Computed values

CrNb5 in No. 65 was studied in DFT (r2SCAN), where its volume of the unit cell equals 203.1 Å³, its number of atoms in the cell equals 12 and its volume per atom equals 16.93 Å³.
WRh4 in I4/mmm was studied in hybrid DFT (HSE06), where its volume of the unit cell (10 atoms) equals 139.6 Å³ and its volume per atom equals 13.96 Å³.
AsRu6Ti5 in No. 71 was studied in DFT (r2SCAN), where its volume of the unit cell equals 340.9 Å³ and its number of formula units Z equals 2.
Within DFT (r2SCAN), BaHgIn in No. 12 is found to have a volume of the unit cell (12 atoms) of 385.2 Å³ and a volume per atom of 32.10 Å³.
spinel Ga2O4Zn in No. 227 was studied in RPBE, where its volume of the unit cell (56 atoms) equals 620.5 Å³.
Within DFT (r2SCAN), O2Zr in No. 29 is found to have a volume of the unit cell (Z = 4) of 136.7 Å³.
AsEr3SSe in No. 44 was studied in r2SCAN+rVV10, where its volume of the unit cell equals 263.8 Å³ and its number of atoms in the cell equals 12.
Within PET-OMAD-S (machine-learned potential), PdAg2 in I4/mmm is found to have a volume of the unit cell of 95.08 Å³, a number of formula units Z of 2 and a volume per atom of 15.85 Å³.
BaVSbO6 in P312 was studied in DFT-PBEsol, where its volume of the unit cell (Z = 1) equals 133.1 Å³.
ordered Zn0.5Cd0.5Se0.25Te0.75 in No. 5 was studied in DFT-PBEsol, where its volume of the unit cell equals 469.1 Å³, its number of atoms in the cell equals 16 and its volume per atom equals 29.32 Å³.
Bi3DyO6 in No. 148 was studied in DFT (r2SCAN), where its volume of the unit cell (hexagonal axes) equals 1036 Å³ and its number of atoms in the cell equals 60.
Within DFT (r2SCAN), CuF6Ta in No. 148 is found to have a volume of the unit cell (hexagonal axes, 24 atoms) of 335.8 Å³.
GaInSSe2 in No. 9 was studied in HSE12s, where its volume of the unit cell equals 534.8 Å³ and its number of atoms in the cell equals 20.
Within DFT (r2SCAN), NiPb3 in No. 64 is found to have a volume of the unit cell of 784.6 Å³ and a number of atoms in the cell of 32.
Within DFT (r2SCAN), InIr6Ti5 in No. 65 is found to have a volume of the unit cell (Z = 2) of 364.6 Å³.
NbTaV in No. 107 was studied in PET-OMat-S (machine-learned potential), where its volume of the unit cell (6 atoms) equals 100.4 Å³ and its volume per atom equals 16.73 Å³.
Within DFT (r2SCAN), Ba3IF5 in P4/nmm is found to have a volume of the unit cell of 421.0 Å³ and a number of formula units Z of 2.
Nb4W2Mo3 in P-3m1 was studied in BEEF-vdW, where its volume of the unit cell equals 151.8 Å³, its number of formula units Z equals 1 and its volume per atom equals 16.87 Å³.
Na6S5O in P3 was studied in DFT-PBEsol, where its volume of the unit cell equals 257.8 Å³ and its number of formula units Z equals 1.
Al in No. 223 was studied in hybrid DFT (HSE06), where its volume of the unit cell (8 atoms) equals 133.7 Å³.
Within PET-OMAD-S (machine-learned potential), ordered Ni3Ge0.5Si0.5 in No. 123 is found to have a volume of the unit cell (8 atoms) of 85.09 Å³.
FeCo4Pt5 in Pmmm was studied in PET-OMat-S (machine-learned potential), where its volume of the unit cell equals 135.7 Å³, its number of atoms in the cell equals 10 and its volume per atom equals 13.57 Å³.
Within r2SCANh, Ca7CdTi16O40 in Fmm2 is found to have a volume of the unit cell of 3261 Å³ and a number of formula units Z of 4.
GeSbZr in No. 129 was studied in rev-vdW-DF2, where its volume of the unit cell equals 131.0 Å³, its number of atoms in the cell equals 6 and its volume per atom equals 21.84 Å³.
PtTe in R-3m was studied in optB88-vdW, where its volume of the unit cell (hexagonal axes, 12 atoms) equals 286.2 Å³ and its volume per atom equals 23.85 Å³.
CV2 in No. 164 was studied in DFT (r2SCAN), where its volume of the unit cell equals 32.28 Å³ and its number of atoms in the cell equals 3.
Within hybrid DFT (HSE06), cristobalite-type AsBO4 in No. 82 is found to have a volume of the unit cell of 139.6 Å³ and a number of formula units Z of 2.
Within hybrid DFT (HSE06), GaN2Sc in No. 129 is found to have a volume of the unit cell of 83.31 Å³ and a number of formula units Z of 2.
Within SevenNet-0 (machine-learned potential), La2CoRh3Pt6 in C2/m (remark: not the ground state) is found to have a volume of the unit cell of 438.5 Å³ and a number of atoms in the cell of 24.
N5Sc3Y2 in No. 166 was studied in DFT-PBEsol, where its volume of the unit cell (hexagonal axes, 30 atoms) equals 372.4 Å³.
Y3Sb2S in P-3m1 was studied in r2SCAN+D3(BJ), where its volume of the unit cell equals 158.4 Å³ and its number of atoms in the cell equals 6.
Within r2SCAN+rVV10, ordered In2Sn0.5Ge0.5Se4 in No. 160 is found to have a volume of the unit cell (hexagonal axes, 42 atoms) of 1153 Å³.